Simulation summary

niobium phosphide (NbP) [I41md] by r²SCAN => unit cell volume (Z = 4) 127.4 Å³, volume per atom 15.92 Å³
monoclinic scandium oxide by PET-MAD-S 1.6 (machine-learned potential) => unit cell volume (30 atoms) 332.6 Å³
Rb3NaO [P63/mmc] by r²SCAN => unit cell volume (Z = 2) 502.8 Å³
Ti3Ga [Pmmn] by SCAN+rVV10 => unit cell volume (8 atoms) 128.8 Å³, volume per atom 16.10 Å³
Al2B3Ga2P7 [R3m] by GGA-PBEsol => unit cell volume (hexagonal axes) 687.7 Å³, number of formula units Z 3, volume per atom 16.37 Å³
CuPt [Pm-3m] by LDA => unit cell volume 25.67 Å³, number of atoms in the cell 2, volume per atom 12.84 Å³
Br3ClFr3K [Amm2] by GGA-PBEsol => unit cell volume 715.1 Å³, number of formula units Z 2
Mg2CdSc6Ga3 [Cmmm] by r²SCAN => unit cell volume 491.0 Å³, number of formula units Z 2
CeTh2N4 [Pbam] by r²SCAN => unit cell volume (14 atoms) 230.6 Å³
Fe2Mn2Ni [Fmm2] by PET-OMat-S (machine-learned potential) => unit cell volume (Z = 4) 225.5 Å³
Nb2Ni [Fmmm] by GGA-PBEsol => unit cell volume 180.7 Å³, number of formula units Z 4
Pb2SeTe [P4/mmm] by r²SCAN => unit cell volume 129.4 Å³, number of formula units Z 1, volume per atom 32.34 Å³
NbO4Sb [I-4m2] by GGA-PBEsol => unit cell volume (12 atoms) 177.9 Å³
LiAgCl2 [P4/mmm] by r²SCAN => unit cell volume 79.72 Å³, number of formula units Z 1
LaFeIrAsP [C222] by HISS => unit cell volume 346.9 Å³, number of atoms in the cell 20
MgNYZr2 [P4/mmm] by r²SCAN => unit cell volume (Z = 1) 99.30 Å³, volume per atom 19.86 Å³